Sr2RbAsI2 (P-6m2, #187)
functional: rSCAN
unit cell volume: 238.4 Å³
number of atoms in the cell: 6